r2SCAN predicts that Y4NiGe8 in Pmm2 has a Ge 4p orbital occupancy per atom of 2.8 and a centre of gravity of the occupied Ge 4p states with respect to the Fermi energy of -2.83 eV.
r2SCAN gives lead dioxide in I4_1/amd, tetragonal a computed minimum direct band gap of 0.57 eV.
r2SCAN predicts that the (101) surface of LaFe4Al8 in I4/mmm (ending in Al over Al and Fe2Al2) has a work function of 4.34 eV.
r2SCAN predicts that NaEuGeO4 in Pnma (at 300 K) has a cubic anharmonic force as a percentage of the harmonic force at classical thermal displacements of 17, a four-phonon scattering as a percentage of all scattering of heat-carrying phonons of 6 and a percentage contribution of tunneling to thermal conductivity of 8.
r2SCAN+U shifted to the HSE06 gap predicts that Ag2NiMnO4 in P2/m, monoclinic has a principal refractive index at 589 nm (6° from a) of 3.05, a n(589 nm) nearly ⊥ ab of 3.24 and a refractive index nb at 589 nm of 3.46.
r2SCAN+rVV10 gives C18H26Cl2N2 in P-1, triclinic a N-site Vzz of 2.66 ×10²¹ V/m², an EFG asymmetry (N) of 0.20, a magnitude of e²qQ/h at the N site of 1.31 MHz, a highest nuclear quadrupole resonance frequency of nitrogen of 1.05 MHz, a Cl-site Vzz of 3.64 ×10²¹ V/m² and an EFG asymmetry (Cl) of 0.51.
r2SCAN+rVV10 predicts that barium ditelluride in C2/c, monoclinic has a C44 of 18.9 GPa, a C55 of 6.1 GPa, a C66 of 13.0 GPa, a C15 of 1.7 GPa, a C25 of 4.1 GPa and a C35 of 1.3 GPa.
r2SCAN with HSE06 band edges predicts that antisite hafnium on the calcium sublattice in Sr3CaHf4O12 in Pm, monoclinic has an E(+2/+1) - E_VBM of 5.20 eV, an E_CBM - E(+2/+1) of 0.71 eV, an acceptor ionization energy (0/-1) of 5.61 eV and an E(-1/-2) - E_VBM of 5.82 eV.
r2SCAN shifted to the HSE06 gap predicts that Cu2ZnTiS4 in I-42m, tetragonal has a long-wavelength refractive index of 2.91, a high-frequency dielectric constant of 8.48, a real part of the complex refractive index at 589 nm of 3.62, a birefringence Δn at long wavelengths of 0.176, a Δn at 589 nm of 0.487 and a photon energy hν at the 1 per micron onset of direct absorption of 1.92 eV.
r2SCAN+rVV10 predicts that MoP(10-11) on CrN(100) has a smallest cross-interface atomic separation of 2.09 Å and an interfacial dipole shift of 0.78 eV.
r2SCAN+SOC gives ThAgPO in P4/nmm, tetragonal (remark: The undoped crystal's own electrons and holes change the coefficient by 10 μV/K or more up to 10¹⁸ per cm³ at 300 K, up to 10¹⁹ at 600 K and up to 10¹⁹ at 900 K, and the second set's often at heavier doping and lower temperature too. Those values hang on the gap, and on giving electrons and holes the same relaxation time. r2SCAN usually makes a gap too narrow. HSE06 gives these bands a gap of 0.30 eV) a Seebeck coefficient at zero doping and T = 300 K of -34 μV K⁻¹, a Seebeck coefficient at zero doping and T = 600 K of -23 μV K⁻¹ and a Seebeck coefficient at zero doping and T = 900 K of -7 μV K⁻¹.
r2SCAN predicts that CaZn2In in Pmma, orthorhombic has a formation energy of -0.36 eV per atom.
r2SCAN+rVV10 with HSE06 band edges gives the SrZrN2(10-14)/SrF2(110) heterojunction a VBM of SrZrN2 relative to SrF2 of 5.65 eV and a CBM of SrZrN2 relative to SrF2 of -2.27 eV.
r2SCAN gives the PtAgO2 (110) surface in C2/m, monoclinic (8.8 Å thick) a surface electron affinity χ of 5.67 eV.
r2SCAN predicts that KCo5Se8 in C2/m, monoclinic has a K-site Vzz of -1.93 ×10²¹ V/m², an EFG asymmetry (K) of 0.68, a magnitude of e²qQ/h at the K site of 2.82 MHz and a highest nuclear quadrupole resonance frequency of potassium of 1.51 MHz.
HSE06 predicts that Ag3AsO3 in R3c, rhombohedral (biaxially strained by +1.5% in the (0001) plane) has a computed minimum direct energy gap of 3.225 eV.
HSE06 gives BeZn3Cd2S4Se2 in P1, triclinic an average volume per atom of 21.5 Å^3/atom.
RPA@r2SCAN predicts that phosphorus in R-3m, rhombohedral (starting from the C2/m structure) has a relative energy vs. the R-3m polymorph of -3.91 meV atom⁻¹.
r2SCAN+rVV10 predicts that NiHfTe2 in Cmce has a Ni 3d partial density of states at the Fermi level per eV per Ni atom of 0.16, a Hf 5d partial density of states at the Fermi level per eV per Hf atom of 0.20, a Te 5s partial density of states at the Fermi level per eV per Te atom of 0.004 and a Te 5p partial density of states at the Fermi level per eV per Te atom of 0.14.
r2SCAN+rVV10 gives Ge0.21Te0.79 glass (remark: a learned potential made the glass) a harmonic heat capacity at 500 K of 0.213 J g⁻¹ K⁻¹ and a harmonic heat capacity at 600 K of 0.213 J g⁻¹ K⁻¹.
r2SCAN gives the Mössbauer hyperfine parameters of 99Ru in La8RuAu2C in P-1, triclinic a Ru Mössbauer shift δ (w.r.t. Ru metal) of 0.47 mm/s, a Mössbauer quadrupole coupling of ruthenium of -0.40 mm/s, a Ru-site Vzz of -5.11 ×10²¹ V/m² and an EFG asymmetry (Ru) of 0.23.
r2SCAN+SOC gives BaSr5Te6 in C2/m an intrinsic thermopower along the most conductive direction at 900 K of -319 μV K⁻¹, an undoped Seebeck coefficient along the second-best conducting direction at 900 K of -312 μV K⁻¹ and an undoped Seebeck coefficient along the third-best conducting direction at 900 K of -290 μV K⁻¹.
r2SCAN+rVV10 predicts that Tl2SiSe2S in C2/m, monoclinic has a hole mass along the b-axis of 0.31 m0, an effective mass of holes at 5° to the c-axis of 1.2 m0 and a hole mass 5° off the bc-plane normal of 2.6 m0.
r2SCAN+rVV10 gives a neutral selenium vacancy in tungsten sulfoselenide in P-3m1, trigonal (Wyckoff 2d, x = 1/3, y = 2/3, z = 0.44, selenium-rich growth) a formation enthalpy of 2.71 eV.
r2SCAN+U gives Ba3Fe3NbSi2O14 in P321 a pressure derivative of the highest mode frequency of 4.8 cm-1/GPa, a Gruneisen parameter of the highest phonon mode of 0.44, a minimum mode Grüneisen parameter for frequencies at or above 50 cm-1 of -5.8 and a B of 90 GPa.
r2SCAN predicts that Mg6Ag3Zn in P21/m has a maximum ρλ over the transport axes of 15.0 ×10⁻¹⁶ Ω m².
r2SCAN predicts that Ni8GaAs2 in Immm has an unscreened plasma energy of the conduction electrons of 3.54 eV, a minimum Drude plasma frequency over polarization directions of 2.99 eV, a lowest plasmon frequency of 18.91 eV, a Q_LSP (−ε′/ε″) at 633 nm of 0.43, a solar-weighted absorptance of an optically thick sample of 37 % and a T_vis of a 10 nm film of 29 %.
PBEsol gives Ru2Rh4In5Ga in I4mm (+1% uniaxial strain along [110]) (remark: without LO-TO splitting) a highest Γ-point phonon frequency of 233 cm^-1.
r2SCAN+rVV10 predicts that P-3m1 PtTe2(0001) on Pmmn CuTe(001) has an interfacial work of separation of 0.309 J/m^2, a smallest cross-interface atomic separation of 3.57 Å and a Φ(PtTe2) − Φ(CuTe) of -0.159 eV.
r2SCAN+rVV10 predicts that CoAl2Se4 in P2_1/m, monoclinic has a computed minimum direct band gap of 1.26 eV.
r2SCAN predicts that Fe2TaGe in Fm-3m, cubic has a computed band gap of 0.00 eV.
r2SCAN+rVV10 and r2SCAN gives emplectite (BiCuS2) a valence-band Fröhlich constant of 1.63, a h⁺ polaron binding energy of 36 meV and an average longitudinal optical (LO) phonon energy of 21 meV.